First-principles data

rev-vdW-DF2 predicts that β-PbO in Pbcm (+2% strain applied along the [010] axis) has a 50th-percentile optical transition energy of 4.672 eV, a ΔE vs. the undeformed cell of 0.485 meV per atom and a uniaxial stress (tension positive) of 0.618 GPa.
TASK gives PbTe in P6_3/mmc (-2% strain applied along the [0001] axis) a 50th-percentile optical transition energy of 3.393 eV.
HSE06+BSE gives SiCl3 in R-3 (at a pressure of 1 GPa) a 50th-percentile optical transition energy of 9.221 eV.
HSE06 gives Cs3ScF6 in Fm-3m (remark: doubtful: two programs disagree under PBEsol) a 50th-percentile optical transition energy of 15.00 eV.
r2SCAN+rVV10 gives 4H-SnS2 a 50th-percentile optical transition energy of 5.810 eV.
PBEsol gives Al6PAs5 in R3 (on the lattice of Ga6PAs5) a 50th-percentile optical transition energy of 4.324 eV.
PBEsol predicts that BaPb2O3 in C2/c (at a pressure of 2 GPa) has a 50th-percentile optical transition energy of 4.978 eV.
AK13 predicts that HfSi3C4 in Amm2 (Amm2 order) has a 50th-percentile optical transition energy of 6.292 eV.
PBEsol gives Sr2GeAs2 in P21/c a 50th-percentile optical transition energy of 2.682 eV.